First-principles data

Compound	Symmetry	Case	Theory	Remark	Result
Ag3 Al1 Ga4 Sr2	P-4m2, no. 115	-	r2SCAN	-	imaginary part of the dielectric constant due to interband transitions at 0.5 eV 91; imaginary part of the dielectric constant due to interband transitions at 0.75 eV 48; imaginary part of the dielectric constant due to interband transitions at 1 eV 31; imaginary part of the dielectric constant due to interband transitions at 1.25 eV 20; imaginary part of the dielectric constant due to interband transitions at 1.5 eV 16; imaginary part of the dielectric constant due to interband transitions at 2 eV 14
B2 Fe5 Nb2 Ta1	P4/mbm, no. 127	-	r2SCAN	-	Fermi-level DOS including spin-orbit effects 0.33 per eV per atom; atomization energy per atom with SOC 5.78 eV atom⁻¹
Ni5 O18 Te3 Zn4	P3, no. 143	-	r2SCAN+U	-	B0 174 GPa
Cu2SiO3	Imm2	-	r2SCAN + SOC	The undoped crystal's own electrons and holes change the coefficient by 10 μV/K or more up to 10¹⁸ per cm³ at 600 K and up to 10¹⁹ at 900 K, and the second set's often at heavier doping and lower temperature too. Those values, of which some even have their sign reversed, hang on the gap, and on giving electrons and holes the same relaxation time. r2SCAN usually makes a gap too narrow. HSE06 gives these bands a gap of 2.34 eV; The holes are so heavy that they may hop rather than move in bands, which the calculation assumes	σ/τ at zero doping and T = 600 K 0.0015 ×10¹⁸ per Ω m s; σ/τ at zero doping and T = 900 K 0.057 ×10¹⁸ per Ω m s
Y6CrTe2	P-62m	-	r2SCAN+rVV10	-	ωp 1.06 eV; r.m.s. Fermi speed 1.44 ×10⁵ m/s; bulk resistivity × electron mean free path 67.3 ×10⁻¹⁶ Ω m²; minimum plasma frequency 0.89 eV; maximum plasma frequency 1.33 eV; resistivity–mean free path product along the best axis 43.9 ×10⁻¹⁶ Ω m²
Ba2InO3Br	P4/nmm	-	r2SCAN	-	calculated density 6.06 g/cm^3; decomposition energy (negative if stable) -23 meV atom⁻¹; cohesive energy Ec 4.82 eV atom⁻¹
Pm1 Rb3 Se6 Tb2	C2/m, no. 12	-	r2SCAN+rVV10 shifted to the HSE06 gap	4f levels left out	direct-transition absorption onset at α = 1 × 10⁴ cm⁻¹ 3.37 eV; computed optical absorption onset relative to Eg 0.70 eV; direct-transition absorption onset at α = 10 × 10⁴ cm⁻¹ 3.47 eV; direct-transition absorption coefficient α(589 nm) 0.00 per μm; ideal PCE at 0.5 μm absorber thickness (direct transitions only) 1.5 %
Br6 Cs1 Ga1 U1	P-31c, no. 163	-	r2SCAN+U	-	magnetic moment 0.22 μ_B/atom
Al1 In4 P3 Sb2	Imm2, no. 44	-	PBEsol	-	modulus of rigidity (Hill average) 27.50 GPa; E_Hill 71.21 GPa; Poisson's ratio νH in the Hill approximation 0.295; estimated Vickers hardness (empirical correlation) 4.152 GPa; polycrystalline longitudinal elastic wave velocity vl 4.378 km/s; transverse wave speed cT in a polycrystalline solid 2.361 km/s
Co1 O5 Sn2	Cmcm, no. 63	-	r2SCAN+U	-	average vibrational frequency of the cobalt atoms 208 cm-1; average vibrational frequency of the tin atoms 212 cm-1; average vibrational frequency of the oxygen atoms 447 cm-1
La8FeGa2	C2/m	-	r2SCAN	-	maximum local spin magnetic moment μ_spin within a sphere 2.56 μB
Cu3 W2 Zn1	P4/mmm, no. 123	with the lattice vectors of W2Ir3Zn	r2SCAN	-	DOS within ~0.2 eV of EF 0.406 states/eV per atom; isotropically averaged Drude plasma energy 5.571 eV; intraband plasma frequency ωp (E ∥ ab) 6.367 eV; intraband plasma frequency ωp (E ∥ c) 3.469 eV; mean ρ0 × λ over crystal directions 10.82 10⁻¹⁶ Ω m²; ρλ perpendicular to the c-axis 8.450 10⁻¹⁶ Ω m²